Computed values

Li2TlGaTe4 (I-4) by DFT-r2SCAN (remark: without LO-TO splitting) -> highest-frequency Γ mode without LO–TO splitting 329 1/cm
CaYMn2O6 (Pmn21) by r²SCAN+U -> ρ × λ (worst axis) 49.1 ×10⁻¹⁶ Ω m², spin polarisation of the current 100 %
W2OsIr (Pmm2) by DFT-r2SCAN -> B0 359 GPa
Al7BN8 (Cm), interstitial Mg by DFT-HSE06 -> ZPL for capture of a valence-band hole (initial charge state +1) 2.94 eV, mean phonon energy Eph for capture of a hole by the +1 charge state 88 meV, PL FWHM (300 K, hole capture, initial charge +1) 0.78 eV
LiSn2Te3 (P4/mmm) by DFT-r2SCAN -> magnetic moment 0.00 μB/atom
S_N substitutional defect at the interface between Pt(001) and GaN(0001), 0.71×10¹⁴ per cm² by DFT-r2SCAN (remark: an idealized interface; this method failed its lab check on Si and Ge) -> ΔΦBn (doped − undoped) -0.09 eV
FeCoP (P-62m) by DFT-r2SCAN -> interband part of Im ε(ω) at a photon energy of 3 eV 17, interband part of Im ε(ω) at a photon energy of 5 eV 8.1
Pt5InBi (P4/mmm) by DFT-HSE06 -> calculated band gap Eg 0.00 eV
Ca2VMnO7 (Cm), neutral O monovacancy (site 3 of 5), 33-atom cell, from the pure elements by DFT-PBEsol -> E_f 2.55 eV
La2NiGa (P21/m) by DFT-r2SCAN -> intraband plasma frequency 2.60 eV, RMS Fermi velocity 2.76 ×10⁵ m/s, ρλ 21.9 ×10⁻¹⁶ Ω m², minimum plasma frequency 2.11 eV, ωp,max 2.85 eV, ρ × λ (best axis) 17.5 ×10⁻¹⁶ Ω m²
Ta2Mo2CN3 (P3m1), -0.5% uniaxial strain along [0001] by DFT-r2SCAN -> lattice parameter a 2.914 Å, lattice parameter c 11.48 Å, crystal density 11.96 g/cm3, mean NN distance 2.194 Å, shortest C nearest-neighbour distance 2.174 Å, distance from C to its farthest first-shell neighbor 2.233 Å
Nb2RhTe4 (C2/m) by DFT-r2SCAN -> reflectivity at 450 nm 47 %, reflectivity at 550 nm 45 %, reflectivity at 633 nm 43 %, reflectivity at 650 nm 43 %
hexagonal Zn(0001)/orthorhombic Cu2SnTe3(010) interface by r²SCAN+rVV10 -> work of separation 0.54 J/m^2, shortest interatomic distance across the interface 2.54 Å, CPD -0.32 eV
indium(III) phosphide, Ce at the In position, in the growth that favours it most by r²SCAN+rVV10 with HSE06 band edges -> formation energy (charge +1, Fermi level at VBM) 1.79 eV, formation energy (charge 0, Fermi level at VBM) 2.04 eV
AlSi/amorphous HfSiO4 interface by r²SCAN with HSE06 band edges (remark: a learned potential made the glass; doubtful) -> EF − Ev at the interface 4.872 eV
Zr5TiN6 (C2/m), neutral Ti antisite on the Zr site (site 3 of 3), 36-atom cell, from the pure elements by PET-MAD-S 1.6 (machine-learned potential) -> E_f 0.27 eV
La4YMg5 (P4/mmm) by DFT-r2SCAN -> La 5d electron count per atom (filled states) 2.8, centre of gravity of the occupied La 5d states with respect to the Fermi energy -1.09 eV, La 4f electron count per atom (filled states) 0.1, centre of gravity of the occupied La 4f states with respect to the Fermi energy -0.62 eV, Y 4d electron count per atom (filled states) 2.4, centre of gravity of the occupied Y 4d states with respect to the Fermi energy -1.05 eV
Sr2AgAuSb2 (P-6m2) by r²SCAN+rVV10 -> Vzz at the Sr nucleus 0.17 ×10²¹ V/m², ηQ(Sr) 0.00, absolute value of the nuclear quadrupole coupling constant of strontium 1.23 MHz, highest Sr NQR frequency 0.205 MHz, Vzz at the Ag nucleus 17.9 ×10²¹ V/m², ηQ(Ag) 0.00
InGaAl2P4 (Cm), -3% biaxial strain in the (001) plane by GFN1-xTB (tight binding) -> volume 22.0 Å³ per atom
Zr2PdAs2 (P63/mmc) by DFT-r2SCAN -> volume 18.9 Å³ per atom
SrPbHg2O2S2 (P3m1) by mBEEF -> me* 0.31 m_e
SrAl2O4 (P21), Pr on Sr's site, site 2a at 0.2 0 0.03, in the growth that favours it most by r²SCAN with HSE06 band edges (remark: further charges may be stable) -> ΔHf (EF = E_VBM + Eg/2) -1.02 eV
barringerite (diiron phosphide) by r²SCANh -> formation energy from the elements -0.21 eV/atom [observed: formation enthalpy -160.3 kJ/mol (298 K, relative to white phosphorus)]
LaPdAu4 (P-6m2) by DFT-r2SCAN -> volume 20.5 Å³ per atom